With r²SCAN, we obtain for a (110)-oriented surface of tetragonal Al$_3$Zr$_2$ [P4/m, #83] (18.7-Å-thick slab) a work function φ of 3.59 eV.